crystal & symmetry & method & remark & result \\
\hline
CdZn3Se4 & P-4m2, #115 & r2SCAN with spin–orbit coupling & - & ni at 900 K 2.3e+15 per cm³ \\
PbPdO2 (lead palladium oxide) & Imma, #74 & r2SCAN with spin–orbit coupling & The undoped crystal's own electrons and holes change the coefficient by 10 μV/K or more up to 10¹⁹ per cm³ at 300 K, up to 10²⁰ at 600 K and up to 10²⁰ at 900 K, and the second set's often at heavier doping and lower temperature too. Those values hang on the overlap, and on giving electrons and holes the same relaxation time. r2SCAN can close a real gap. HSE06 gives these bands a gap of 0.94 eV & ni at room temperature 1.2e+19 per cm³; ni at 600 K 3.5e+19 per cm³; ni at 900 K 7.2e+19 per cm³ \\
Sr2ZnP2 & Cmc21 & HSE06 with spin–orbit coupling & - & ni at 900 K 4.1e+15 per cm³ \\
ZrTiSe4 & P2/m, #10 & HSE06 with spin–orbit coupling & - & ni at room temperature 1.1e+17 per cm³; ni at 600 K 4.2e+18 per cm³; ni at 900 K 2.2e+19 per cm³ \\
K4PdP2S8 & P-1, #2 & r2SCAN with spin–orbit coupling & - & ni at 900 K 6.8e+15 per cm³ \\
Sr2Ca2BiSbO & I4mm & r2SCAN with spin–orbit coupling & The undoped crystal's own electrons and holes change the coefficient by 10 μV/K or more up to 10¹⁸ per cm³ at 900 K, and the second set's often at heavier doping and lower temperature too. Those values hang on the gap, and on giving electrons and holes the same relaxation time. r2SCAN usually makes a gap too narrow. HSE06 gives these bands a gap of 0.90 eV & ni at 600 K 1.6e+16 per cm³; ni at 900 K 3.4e+17 per cm³ \\
Ca3TeS2 & P-3m1 & r2SCAN with spin–orbit coupling & - & ni at 900 K 2.2e+16 per cm³ \\
SrPdPt2O6 & Cmmm, #65 & HSE06 with spin–orbit coupling & - & ni at 900 K 1.3e+16 per cm³ \\
AlB2-type hafnium diboride & - & r2SCAN with spin–orbit coupling & The undoped crystal's own electrons and holes change the coefficient by 10 μV/K or more up to 10²¹ per cm³ at 300 K, up to 10²¹ at 600 K and up to 10²¹ at 900 K, and the second set's often at heavier doping and lower temperature too. Those values, of which some even have their sign reversed, hang on the overlap, and on giving electrons and holes the same relaxation time. r2SCAN can close a real gap. HSE06 gives these bands no gap & ni at room temperature 1.4e+21 per cm³; ni at 600 K 1.4e+21 per cm³; ni at 900 K 1.4e+21 per cm³ \\
LiRh2Si2 & P4/mbm, #127 & r2SCAN with spin–orbit coupling & The undoped crystal's own electrons and holes change the coefficient by 10 μV/K or more up to 10²¹ per cm³ at 300 K, up to 10²¹ at 600 K and up to 10²¹ at 900 K, and the second set's often at heavier doping and lower temperature too. Those values hang on the overlap, and on giving electrons and holes the same relaxation time. HSE06 gives these bands no gap & ni at room temperature 7.3e+21 per cm³; ni at 600 K 7.3e+21 per cm³; ni at 900 K 7.3e+21 per cm³ \\
CsNdTe2 & R-3m & DFT-HSE06 & - & ni at 900 K 1e+15 per cm³ \\
Ba8Bi4OF2 & I4/mmm, #139 & HSE06 with spin–orbit coupling & - & ni at room temperature 5.8e+15 per cm³; ni at 600 K 6.3e+17 per cm³; ni at 900 K 4e+18 per cm³ \\
Ag2Al2Te3Se & C2, #5 & r2SCAN with spin–orbit coupling & - & ni at 900 K 1.7e+15 per cm³ \\
Zr3Sn2S8 & C2/m, #12 & r2SCAN with spin–orbit coupling & The undoped crystal's own electrons and holes change the coefficient by 10 μV/K or more up to 10¹⁸ per cm³ at 600 K and up to 10¹⁹ at 900 K, and the second set's often at heavier doping and lower temperature too. Those values hang on the gap, and on giving electrons and holes the same relaxation time. r2SCAN usually makes a gap too narrow. HSE06 gives these bands a gap of 1.03 eV & ni at 600 K 1.3e+17 per cm³; ni at 900 K 2.5e+18 per cm³ \\
HfZr2Pd4Sb4 & I-42m, #121 & r2SCAN with spin–orbit coupling & The undoped crystal's own electrons and holes change the coefficient by 10 μV/K or more up to 10¹⁸ per cm³ at 600 K and up to 10¹⁹ at 900 K, and the second set's often at heavier doping and lower temperature too. Those values hang on the gap, and on giving electrons and holes the same relaxation time. HSE06 gives these bands a gap of 0.77 eV & ni at 600 K 1.3e+17 per cm³; ni at 900 K 2.8e+18 per cm³ \\
BaSrGe & Pnma & r2SCAN with spin–orbit coupling & The undoped crystal's own electrons and holes change the coefficient by 10 μV/K or more up to 10¹⁸ per cm³ at 300 K, up to 10¹⁹ at 600 K and up to 10²⁰ at 900 K, and the second set's often at heavier doping and lower temperature too. Those values, of which some even have their sign reversed, hang on the gap, and on giving electrons and holes the same relaxation time. r2SCAN usually makes a gap too narrow. HSE06 gives these bands a gap of 0.36 eV & ni at room temperature 1.2e+17 per cm³; ni at 600 K 2.5e+18 per cm³; ni at 900 K 1.2e+19 per cm³ \\